C4H5N9Zn (P2_1/c, #14), vacancy on the hydrogen sublattice (V_H), defect on 4e at 0.15, 0.63, 0.75, at the chemical potentials of the phases the host would decompose to | r²SCAN+rVV10 with HSE06 band edges | formation energy with the Fermi level at midgap: 0.94 eV
HgZn2Te3 (Cc), Fe on Zn's site, site 4a at 0.0 0.42 0.0, in the growth that favours it most | r²SCAN+rVV10 with HSE06 band edges (remark: further charges may be stable) | formation energy with the Fermi level at midgap: 0.40 eV
Ba4TiSb4 (P4_2/nmc, #137), vacancy on the barium sublattice (V_Ba), at the defect's most favorable μ limit | r²SCAN+rVV10 with HSE06 band edges | formation energy with the Fermi level at midgap: 2.11 eV
HgGa4P4Se (R3m, #160), gallium-on-mercury antisite (Ga_Hg), at the defect's most favorable μ limit | r²SCAN with HSE06 band edges | formation energy with the Fermi level at midgap: 0.28 eV
Mg3As2 (Ia-3, #206), hydrogen at an interstitial site (H_i), at the defect's most favorable μ limit | r²SCAN with HSE06 band edges | formation energy with the Fermi level at midgap: 1.50 eV
ZnO2 (Pa-3, #205), hydrogen at an interstitial site (H_i), chemical potential limit: equilibrium with host decomposition phases | r²SCAN with HSE06 band edges | formation energy with the Fermi level at midgap: 0.32 eV
wurtzite ZnTe (P63mc), Cu on Zn's site, in the growth that favours it most | r²SCAN+rVV10 with HSE06 band edges | formation energy with the Fermi level at midgap: -0.29 eV
Mg6ZrO8 (Fm-3m, #225), vacancy on the oxygen sublattice (V_O), 24e (0.24, 0, 0), under optimal growth conditions for forming this defect | r²SCAN with HSE06 band edges (remark: The perfect crystal gains by a distortion that a defect or a carrier set off in another calculation, so it is probably unstable at 0 K, and these numbers are for the undistorted form) | formation energy with the Fermi level at midgap: 0.65 eV
ordered Mg0.5Cd0.5O (Cm, #8), lithium substitutional on cadmium (Li_Cd), Wyckoff site 2a, (x, y, z) = (0.75, 0, 0.23), atomic chemical potentials minimizing the defect formation energy | r²SCAN with HSE06 band edges | formation energy with the Fermi level at midgap: 1.30 eV
LiCuO (I4/mmm, #139), vacancy on the lithium sublattice (V_Li), at the defect's most favorable μ limit | r²SCAN with HSE06 band edges | formation energy with the Fermi level at midgap: 0.47 eV
calcium ferrite-type SrSc2O4, iron substitutional on scandium (Fe_Sc), Wyckoff 4c, x = 0.07, y = 0.25, z = 0.39, in the chemical potential limit that most favors the defect | r²SCAN with HSE06 band edges (remark: further charges may be stable) | formation energy with the Fermi level at midgap: 0.64 eV
Bi6ZnO7(PO4)2 (C2, #5), hydrogen at an interstitial site (H_i), at the defect's most favorable μ limit | r²SCAN with HSE06 band edges | formation energy with the Fermi level at midgap: 0.05 eV
Ag2SnTeSe2 (Cmc2_1, #36), vacancy on the selenium sublattice (V_Se), at the defect's most favorable μ limit | r²SCAN+rVV10 with HSE06 band edges (remark: further charges may be stable) | formation energy with the Fermi level at midgap: 0.89 eV
TaTe4I (P-1, #2), vacancy on the tantalum sublattice (V_Ta), chemical potential limit: equilibrium with host decomposition phases | r²SCAN+rVV10 with HSE06 band edges (remark: further charges may be stable) | formation energy with the Fermi level at midgap: 1.92 eV
Cs2CdSn3Se8 (P2_12_12_1, #19), aluminum substitutional on tin (Al_Sn), Wyckoff site 4a, (x, y, z) = (0.23, 0.43, 0.98), atomic chemical potentials minimizing the defect formation energy | r²SCAN+rVV10 with HSE06 band edges (remark: further charges may be stable) | formation energy with the Fermi level at midgap: 0.50 eV
Cd8Te7Se (F-43m), In on Cd's site, site 16e at 0.13 0.13 0.13, in the growth that favours it most | r²SCAN+rVV10 with HSE06 band edges | formation energy with the Fermi level at midgap: -0.15 eV
SrTiO3 (R-3c, #167), fluorine substitutional on oxygen (F_O), at the defect's most favorable μ limit | r²SCAN with HSE06 band edges (remark: By its imaginary polar vibration the perfect crystal would distort at 0 K, and these numbers are for the undistorted form) | formation energy with the Fermi level at midgap: -1.54 eV
BaCuSF (P4/nmm, #129), vacancy on the sulfur sublattice (V_S), at the defect's most favorable μ limit | r²SCAN with HSE06 band edges (remark: further charges may be stable) | formation energy with the Fermi level at midgap: 2.42 eV
chalcopyrite MgGeSb2, lithium substitutional on magnesium (Li_Mg), at the defect's most favorable μ limit | r²SCAN+rVV10 with HSE06 band edges | formation energy with the Fermi level at midgap: 0.51 eV
TlCuThSe3 (Cmcm, #63), thorium-on-copper antisite (Th_Cu), at the defect's most favorable μ limit | r²SCAN+rVV10 with HSE06 band edges | formation energy with the Fermi level at midgap: 3.97 eV
LiCa2C3H (P4/mbm, #127), vacancy on the carbon sublattice (V_C), 2d site at (0, 0.5, 0), at the chemical potential limit giving the lowest defect formation energy | r²SCAN with HSE06 band edges | formation energy with the Fermi level at midgap: 1.37 eV
Cu2CdSnTe2S2 (Fmm2, #42), lithium substitutional on cadmium (Li_Cd), at the defect's most favorable μ limit | r²SCAN+rVV10 with HSE06 band edges | formation energy with the Fermi level at midgap: 0.17 eV
Zr3O3N2 (Cmcm, #63), sulfur substitutional on nitrogen (S_N), at the defect's most favorable μ limit | r²SCAN with HSE06 band edges | formation energy with the Fermi level at midgap: 1.97 eV
Cu2CdSnSe2S2 (C2), interstitial H, in the growth that favours it most | r²SCAN with HSE06 band edges | formation energy with the Fermi level at midgap: 1.32 eV
Al2(CN2)3 (R-3c), Co on Al's site, in equilibrium with the phases into which the crystal would decompose | r²SCAN with HSE06 band edges | formation energy with the Fermi level at midgap: 0.78 eV
Sr2AlGeP (P2_1/m, #11), boron substitutional on germanium (B_Ge), at the defect's most favorable μ limit | r²SCAN+rVV10 with HSE06 band edges | formation energy with the Fermi level at midgap: 2.65 eV
C13H8AgF3N2O3S2 (P-1, #2), vacancy on the oxygen sublattice (V_O), 2i site at (0.29, 0.53, 0.64), in equilibrium with the host's decomposition products | r²SCAN+rVV10 with HSE06 band edges | formation energy with the Fermi level at midgap: 0.70 eV
La2GeI2 (R-3m), interstitial H, in the growth that favours it most | r²SCAN+rVV10 with HSE06 band edges (remark: further charges may be stable) | formation energy with the Fermi level at midgap: 0.38 eV
γ-TeO2 (P2_12_12_1, #19), copper at an interstitial site (Cu_i), at the defect's most favorable μ limit | r²SCAN with HSE06 band edges | formation energy with the Fermi level at midgap: 0.93 eV
luzonite-type In0.25Ga0.75As, hydrogen at an interstitial site (H_i), at the defect's most favorable μ limit | r²SCAN+rVV10 with HSE06 band edges | formation energy with the Fermi level at midgap: 1.92 eV
Sc3In3ZrSe8 (R-3m, #166), magnesium substitutional on scandium (Mg_Sc), at the defect's most favorable μ limit | r²SCAN+rVV10 with HSE06 band edges | formation energy with the Fermi level at midgap: 0.08 eV
AgHg2AlS4 (I-42m, #121), mercury-on-silver antisite (Hg_Ag), at the defect's most favorable μ limit | r²SCAN with HSE06 band edges | formation energy with the Fermi level at midgap: -0.35 eV